First-principles data

1. AlGaLaMn₂Si in #99: DFT-PBEsol (remark: another spin order may be lower) total spin moment 1.31 μB/formula unit
2. FeVO4 in Cmmm: DFT (LDA) (remark: other calculations of this phase find no net moment) total spin moment per formula unit 1.52 μB
3. AgCo₃CrS₅ in #160: DFT-r2SCAN net magnetic moment 0.00 μB/formula unit
4. MnPdAs in P-62m: DFT-PBE (remark: other calculations of this phase find no net moment) net magnetic moment 3.86 μB/formula unit
5. cubic perovskite EuO₃Ti: revPBE+D3 (remark: in its own antiferromagnetic order) net magnetic moment 0.00 μB/formula unit
6. BaCeCuS₂Te in #63: r2SCAN+rVV10 magnetic moment 0.00 μB/formula unit
7. N₃ScZn₃ in #194: DFT-r2SCAN net magnetic moment 0.00 μB/formula unit
8. Al₂MgO₆Ti in #146: r2SCAN+U total spin moment per formula unit 0.00 μB
9. BiCa₂N₃Sr in #44: DFT-r2SCAN magnetic moment 0.00 μB/formula unit
10. CaH₄Y₂ in #164: DFT-r2SCAN total spin moment per formula unit 1.67 μB
11. FeV in #123: DFT-r2SCAN (remark: doubtful; another spin order may be lower) total spin moment 0.82 μB/formula unit
12. GaGe₃Ru₄ in #229: r2SCAN+rVV10 magnetic moment 0.00 μB per formula unit